First-principles data

We ran DFT (PBEsol) on K<sub>3</sub>BiCl<sub>6</sub> (space group Fm-3m) and found that its conventional cell volume (40 atoms) is 1395 Å³.

When Au<sub>2</sub>NiIn (space group Pmmm) is calculated with rev-vdW-DF2, the conventional cell volume is 66.33 Å³ and the number of atoms in the cell is 4.